With DFT-PBEsol, we obtain for ZrNb₃CrN₅ [Imm2] a unit cell volume of 207.6 Å³, a number of atoms in the cell of 20 and a volume per atom of 10.38 Å³.
Calculations on CaC4Se4 [I41/amd] with DFT (r2SCAN) yield a unit cell volume (Z = 4) of 986.7 Å³ and a volume per atom of 27.41 Å³.
Calculations on Li4Sr3Ti2N6 [C2/m] with DFT (r2SCAN) yield a unit cell volume of 405.3 Å³ and a number of atoms in the cell of 30.
With r2SCAN+rVV10, we obtain for C6H16I2N2Pt [C2/c] a unit cell volume (108 atoms) of 1149 Å³.
Calculations on niobium hemicarbide (Nb₂C) [P3̄m1] with DFT-PBE yield a unit cell volume of 42.30 Å³ and a number of atoms in the cell of 3.
Calculations on TiRhPtCu [P1̄] with hybrid DFT (HSE06) yield a unit cell volume of 54.98 Å³ and a number of formula units Z of 1.
With DFT (LDA), we obtain for Mg4La2PtCu [Amm2] a unit cell volume (16 atoms) of 350.6 Å³ and a volume per atom of 21.91 Å³.
Calculations on La₃Rh₂ZnGa₂ [Cm] with PET-OMat-S (machine-learned potential) yield a unit cell volume (Z = 4) of 755.4 Å³.